{"formula": "K2Rh2SeS3", "sg": "Cm", "xc": "PET-OMat-S (machine-learned potential)", "polycrystalline shear modulus in the Voigt-Reuss-Hill approximation [GPa]": 32.83, "Hill-averaged Young's modulus [GPa]": 83.09, "highest phonon frequency at q = 0 for the cell used in the calculation [cm^-1]": 308.8, "ΔH_mix relative to KRhSe2 (P-3m1) and KRhS2 (P-3m1) [meV atom⁻¹]": 8.168, "Poisson's ratio from the Hill-averaged bulk and shear moduli": 0.266, "longitudinal sound speed in the polycrystalline material [km/s]": 4.803}
{"formula": "SrIn2Se4 (strontium indium selenide)", "sg": "Fddd", "xc": "r²SCAN+rVV10", "mean atomic volume [Å³ per atom]": 29}
{"formula": "Ta-V-Al compound Ta2V3Al", "sg": "R-3m", "xc": "r²SCAN", "volume-specific absorption cross-section σ_abs/V of a small sphere in H₂O (400–700 nm) [μm²/μm³]": 12, "volume-specific absorption cross-section σ_abs/V of a small sphere in H₂O (700–1350 nm) [μm²/μm³]": 4.4}
{"formula": "C9H9ClCuN5", "sg": "P-1", "xc": "r²SCAN+rVV10", "mean Bader atomic volume of copper [Å³]": 13.2, "mean Bader atomic volume of carbon [Å³]": 9.6, "mean Bader atomic volume of nitrogen [Å³]": 12.8, "mean Bader atomic volume of hydrogen [Å³]": 5.9, "mean Bader atomic volume of chlorine [Å³]": 30.8}
{"formula": "LiTaO3 (lithium tantalum oxide)", "sg": "P2_13", "case": "n-type conduction", "xc": "r²SCAN + SOC", "Seebeck coefficient S at T = 900 K and doping concentration 1e+18 cm⁻³ [uV/K]": -831, "Seebeck coefficient S at T = 900 K and doping concentration 1e+19 cm⁻³ [uV/K]": -632, "Seebeck coefficient S at T = 900 K and doping concentration 1e+20 cm⁻³ [uV/K]": -434, "Seebeck coefficient S at T = 900 K and doping concentration 1e+21 cm⁻³ [uV/K]": -238}
{"formula": "C18H36N8O8S2", "sg": "P-1", "xc": "r²SCAN+rVV10", "bulk modulus B [GPa]": 23}
{"formula": "C20H14N2O2", "sg": "P-1", "case": "O-site vacancy, site 2i at 0.4 0.92 0.67, in equilibrium with the phases into which the crystal would decompose", "xc": "r²SCAN+rVV10 with HSE06 band edges", "remark": "Its formation energy is below zero at every Fermi level, so either the crystal takes up this defect in bulk, or a competing phase that would limit it isn't listed", "formation energy in the 0 charge state with the Fermi level at the valence band maximum [eV]": -0.29}
{"formula": "VSbO5", "sg": "C2/c", "case": "p-type conduction", "xc": "r²SCAN + SOC", "Seebeck coefficient S at T = 600 K and doping concentration 1e+18 cm⁻³ [uV/K]": 782, "Seebeck coefficient S at T = 600 K and doping concentration 1e+19 cm⁻³ [uV/K]": 584, "Seebeck coefficient S at T = 600 K and doping concentration 1e+20 cm⁻³ [uV/K]": 386, "Seebeck coefficient S at T = 600 K and doping concentration 1e+21 cm⁻³ [uV/K]": 188}
{"formula": "La2RhAgC", "sg": "P4/mmm", "xc": "r²SCAN", "average net Bader charge per La atom [e]": 1.52, "average net Bader charge per Rh atom [e]": -0.63, "average net Bader charge per Ag atom [e]": -1.09, "average net Bader charge per C atom [e]": -1.33}
{"formula": "Hf2Pt2InSb (hafnium platinum indium antimonide)", "sg": "I-42d", "case": "n-type conduction", "xc": "r²SCAN + SOC", "remark": "The undoped crystal's own electrons and holes change the coefficient by 10 μV/K or more up to 10¹⁸ per cm³ at 900 K, and the second set's often at heavier doping and lower temperature too. Those values hang on the gap, and on giving electrons and holes the same relaxation time. HSE06 gives these bands a gap of 1.10 eV", "Seebeck coefficient S at T = 600 K and doping concentration 1e+18 cm⁻³ [uV/K]": -669, "Seebeck coefficient S at T = 600 K and doping concentration 1e+19 cm⁻³ [uV/K]": -472, "Seebeck coefficient S at T = 600 K and doping concentration 1e+20 cm⁻³ [uV/K]": -276, "Seebeck coefficient S at T = 600 K and doping concentration 1e+21 cm⁻³ [uV/K]": -100}
{"formula": "Co-Ag-Al compound CoAgAl2", "sg": "P4/mmm", "xc": "r²SCAN", "main component V_zz of the EFG tensor at Co [×10²¹ V/m²]": 0.05, "cobalt electric field gradient (EFG) asymmetry parameter": 0.00, "magnitude of C_Q(Co) [MHz]": 0.471, "highest-frequency Co NQR line [MHz]": 0.101, "main component V_zz of the EFG tensor at Ag [×10²¹ V/m²]": 1.37, "silver electric field gradient (EFG) asymmetry parameter": 0.00}
{"formula": "BaBPO5", "sg": "P3221", "xc": "r²SCAN", "n_o": 1.653, "index of refraction for c-polarized light": 1.682}
{"formula": "FrNb3O8 (francium niobium oxide)", "sg": "P2_1/m", "xc": "HSE06", "magnetization M [μ_B/atom]": 0.0}
{"formula": "C4H12N4O6", "sg": "C2/c", "xc": "r²SCAN+rVV10", "elastic stiffness constant C44 [GPa]": 5.4, "elastic stiffness constant C55 [GPa]": 4.5, "elastic stiffness constant C66 [GPa]": 8.1, "elastic stiffness constant C15 [GPa]": 2.4, "elastic stiffness constant C25 [GPa]": 2.1, "elastic stiffness constant C35 [GPa]": 3.0}
{"formula": "Mn-Ir-Pd-Al compound MnIrPdAl", "sg": "I-4m2", "xc": "r²SCAN", "worst-axis resistivity scaling figure of merit ρ_0 × λ [×10⁻¹⁶ Ω m²]": 38.2}
{"formula": "Sr8Bi5Sb (strontium bismuth antimonide)", "sg": "I-4", "xc": "r²SCAN+rVV10", "main component V_zz of the EFG tensor at Sb [×10²¹ V/m²]": 5.17, "antimony electric field gradient (EFG) asymmetry parameter": 0.00, "magnitude of C_Q(Sb) [MHz]": 67.9, "highest-frequency Sb NQR line [MHz]": 20.4}
{"formula": "Fe5Ge", "sg": "P4/mmm", "xc": "r²SCAN", "shear modulus [GPa]": 61, "Young's modulus (Y) [GPa]": 162}
{"formula": "C2H14N6O6P2Zn", "sg": "Fdd2", "xc": "r²SCAN+rVV10", "3d orbital population per Zn atom (occupied states)": 9.9, "occupied Zn 3d band centre relative to the VBM [eV]": -4.13, "2p orbital population per C atom (occupied states)": 1.8, "occupied C 2p band centre relative to the VBM [eV]": -5.89, "3p orbital population per P atom (occupied states)": 1.5, "occupied P 3p band centre relative to the VBM [eV]": -5.25}
{"formula": "Y4ScCu5", "sg": "P4/mmm", "case": "(110) surface, 9.6 Å film", "xc": "HSE12", "N(E) within ~0.2 eV of E_F [states/eV per atom]": 0.689}
{"formula": "Mg5VO6 (magnesium vanadium oxide)", "sg": "C2/m", "case": "start: r²SCAN", "xc": "G0W0@r²SCAN", "fundamental gap from single-shot GW on top of r²SCAN [eV]": 3.86, "spin-conserving E_g^dir (G0W0/r²SCAN) [eV]": 3.93, "exchange splitting of the conduction band minimum from G0W0 on top of r2SCAN [eV]": 0.00, "valence band edge spin splitting (G0W0 on r2SCAN) [eV]": 0.00}
{"formula": "Tl2Bi2SnO6 (thallium bismuth tin oxide)", "sg": "P-3", "xc": "r²SCAN+rVV10", "energy offset between the first and second valence bands [eV]": 0.55}
{"formula": "Ba-Sr-Ir compound Ba4SrIr", "sg": "C2/c", "xc": "r²SCAN", "saturation magnetization [T]": 0.022, "spin polarisation at the Fermi level [%]": -9}
{"formula": "LaRh6Ge3As", "sg": "P-6m2", "xc": "r²SCAN", "main component V_zz of the EFG tensor at La [×10²¹ V/m²]": -5.19, "lanthanum electric field gradient (EFG) asymmetry parameter": 0.00, "magnitude of C_Q(La) [MHz]": 25.9, "highest-frequency La NQR line [MHz]": 5.54, "main component V_zz of the EFG tensor at Ge [×10²¹ V/m²]": 8.09, "germanium electric field gradient (EFG) asymmetry parameter": 0.40}
{"formula": "CaGeIrO5", "sg": "C2/c", "xc": "r²SCAN", "magnitude of the Ir spin magnetic moment with spin-orbit coupling [μ_B]": 0.11}